When NbRhPd2 [P4/mmm] is calculated with r²SCAN, the Nb 4d orbital occupancy per atom is 4.0, the Nb 4d-band center vs. E_F (occupied states) is -3.70 eV, the Rh 4d orbital occupancy per atom is 8.3, the Rh 4d-band center vs. E_F (occupied states) is -3.13 eV, the Pd 4d orbital occupancy per atom is 9.2 and the Pd 4d-band center vs. E_F (occupied states) is -3.92 eV.

When Zr10CoBi6 [P-31m] is calculated with r²SCAN, the Zr 4d orbital occupancy per atom is 3.2, the Zr 4d-band center vs. E_F (occupied states) is -1.94 eV, the Co 3d orbital occupancy per atom is 7.8, the Co 3d-band center vs. E_F (occupied states) is -2.11 eV, the Bi 6s orbital occupancy per atom is 1.6 and the Bi 6s-band center vs. E_F (occupied states) is -11.93 eV.

We ran r²SCAN on Ge₃Ni₆Y₂ [P-62m, hexagonal] and found that its Y 4d orbital occupancy per atom is 2.2, its Y 4d-band center vs. E_F (occupied states) is -2.85 eV, its Ni 3d orbital occupancy per atom is 8.9, its Ni 3d-band center vs. E_F (occupied states) is -1.88 eV, its Ge 4s orbital occupancy per atom is 1.4 and its Ge 4s-band center vs. E_F (occupied states) is -9.42 eV.

We ran r²SCAN on C₃Ge₂N₃V₈ [P-3m1, trigonal] and found that its V 3d orbital occupancy per atom is 3.7, its V 3d-band center vs. E_F (occupied states) is -3.04 eV, its Ge 4s orbital occupancy per atom is 1.5, its Ge 4s-band center vs. E_F (occupied states) is -9.21 eV, its Ge 4p orbital occupancy per atom is 2.8 and its Ge 4p-band center vs. E_F (occupied states) is -4.02 eV.

We ran r2SCAN+rVV10 on Rb2HgZrCl6 [R-3] and found that its Rb 4p orbital occupancy per atom is 6.0, its occupied Rb 4p band center relative to the valence band maximum is -10.13 eV, its Hg 5d orbital occupancy per atom is 10, its occupied Hg 5d band center relative to the valence band maximum is -4.32 eV, its Zr 4d orbital occupancy per atom is 2.4 and its Cl 3p orbital occupancy per atom is 5.5.

We ran r2SCAN+rVV10 on Na₂Pu₂S₆U [C2/m, monoclinic] and found that its S 3p orbital occupancy per atom is 4.6 and its occupied S 3p band center relative to the valence band maximum is -3.24 eV.

We ran r²SCAN on Ga₈Ni₆Si [R-3, rhombohedral] and found that its Si 3p orbital occupancy per atom is 2.8 and its Si 3p-band center vs. E_F (occupied states) is -4.73 eV.

When CrTa₂Ti [P4/mmm, tetragonal] is calculated with r²SCAN, the Ti 3d orbital occupancy per atom is 2.9, the Ti 3d-band center vs. E_F (occupied states) is -1.25 eV, the Ta 5d orbital occupancy per atom is 4.0, the Ta 5d-band center vs. E_F (occupied states) is -1.93 eV, the Cr 3d orbital occupancy per atom is 5.2 and the Cr 3d-band center vs. E_F (occupied states) is -1.57 eV.

When C₇H₁₀Cl₂F₆N₃O₄P₃ [P2₁, monoclinic] is calculated with r2SCAN+rVV10, the O 2p orbital occupancy per atom is 4.6, the occupied O 2p band center relative to the valence band maximum is -3.78 eV, the N 2p orbital occupancy per atom is 4.4, the occupied N 2p band center relative to the valence band maximum is -2.27 eV, the Cl 3p orbital occupancy per atom is 5.2 and the occupied Cl 3p band center relative to the valence band maximum is -2.33 eV.

We ran r2SCAN+rVV10 on C₁₆H₁₄Br₂N₂O₂ [P2₁/c, monoclinic] and found that its N 2p orbital occupancy per atom is 3.7, its occupied N 2p band center relative to the valence band maximum is -5.85 eV, its Br 4p orbital occupancy per atom is 5.0 and its occupied Br 4p band center relative to the valence band maximum is -2.29 eV.

We ran r²SCAN on La₂MnScSe₅ [Cmc2₁, orthorhombic] and found that its Se 4p orbital occupancy per atom is 4.7 and its Se 4p-band center vs. E_F (occupied states) is -4.31 eV.

When Pd₅ScZn₂ [I4/mmm, tetragonal] is calculated with r²SCAN, the Sc 3d orbital occupancy per atom is 1.7, the Sc 3d-band center vs. E_F (occupied states) is -2.79 eV, the Pd 4d orbital occupancy per atom is 9.4, the Pd 4d-band center vs. E_F (occupied states) is -3.06 eV, the Zn 3d orbital occupancy per atom is 10 and the Zn 3d-band center vs. E_F (occupied states) is -7.37 eV.

We ran r²SCAN on KZn(HSO4)(SO4)·2H2O [P1] and found that its S 3p orbital occupancy per atom is 1.2, its occupied S 3p band center relative to the valence band maximum is -6.13 eV, its O 2p orbital occupancy per atom is 5.0 and its occupied O 2p band center relative to the valence band maximum is -3.19 eV.

When C12H11Cl3N3Ru [P-1] is calculated with r2SCAN+rVV10, the Ru 4d orbital occupancy per atom is 6.5, the occupied Ru 4d band center relative to the valence band maximum is -2.35 eV, the C 2p orbital occupancy per atom is 2.6, the occupied C 2p band center relative to the valence band maximum is -5.76 eV, the N 2p orbital occupancy per atom is 3.4 and the occupied N 2p band center relative to the valence band maximum is -5.73 eV.

When NiPd₄Zn [P4/mmm, tetragonal] is calculated with r²SCAN, the Ni 3d orbital occupancy per atom is 8.7, the Ni 3d-band center vs. E_F (occupied states) is -2.17 eV, the Pd 4d orbital occupancy per atom is 9.4, the Pd 4d-band center vs. E_F (occupied states) is -2.74 eV, the Zn 3d orbital occupancy per atom is 10 and the Zn 3d-band center vs. E_F (occupied states) is -7.20 eV.

When SrPu2S4 [Cmcm] is calculated with r2SCAN+rVV10, the Pu 6d orbital occupancy per atom is 2.0, the Pu 5f orbital occupancy per atom is 5.3, the occupied Pu 5f band center relative to the valence band maximum is -0.87 eV, the S 3p orbital occupancy per atom is 4.7 and the occupied S 3p band center relative to the valence band maximum is -3.00 eV.

We ran r2SCAN+rVV10 on NiSe₂Te₂ [C2/m, monoclinic] and found that its Se 4p orbital occupancy per atom is 4.4 and its Se 4p-band center vs. E_F (occupied states) is -3.14 eV.

We ran r2SCAN+rVV10 on As₅Ba₈Se [I-4, tetragonal] and found that its Ba 5p orbital occupancy per atom is 6.0, its Ba 5p-band center vs. E_F (occupied states) is -12.95 eV, its As 4s orbital occupancy per atom is 1.8, its As 4s-band center vs. E_F (occupied states) is -8.68 eV, its As 4p orbital occupancy per atom is 4.9 and its As 4p-band center vs. E_F (occupied states) is -0.69 eV.

When AsHf₂ [Pnma, orthorhombic] is calculated with r²SCAN, the Hf 5d orbital occupancy per atom is 3.2, the Hf 5d-band center vs. E_F (occupied states) is -2.03 eV, the As 4s orbital occupancy per atom is 1.4, the As 4s-band center vs. E_F (occupied states) is -12.05 eV, the As 4p orbital occupancy per atom is 3.6 and the As 4p-band center vs. E_F (occupied states) is -4.24 eV.

When EuB6 [Pm-3m] is calculated with r²SCAN, the Eu 5d orbital occupancy per atom is 1.2, the Eu 5d-band center vs. E_F (occupied states) is -5.24 eV, the Eu 4f orbital occupancy per atom is 6.8, the Eu 4f-band center vs. E_F (occupied states) is -0.28 eV, the B 2p orbital occupancy per atom is 2.4 and the B 2p-band center vs. E_F (occupied states) is -4.97 eV.

When Y4Pt2In5 [P2/m] is calculated with r²SCAN, the In 5p orbital occupancy per atom is 2.2 and the In 5p-band center vs. E_F (occupied states) is -2.42 eV.

We ran r²SCAN on Mg5AgAu2In2 [P4/mbm] and found that its In 5p orbital occupancy per atom is 2.8 and its In 5p-band center vs. E_F (occupied states) is -2.82 eV.

When Sr2Rh3IrGe4 [P-4m2] is calculated with r²SCAN, the Ge 4p orbital occupancy per atom is 3.0 and the Ge 4p-band center vs. E_F (occupied states) is -3.63 eV.

We ran r²SCAN on InRh₈Y₃ [R3m, rhombohedral] and found that its In 5p orbital occupancy per atom is 2.0 and its In 5p-band center vs. E_F (occupied states) is -3.40 eV.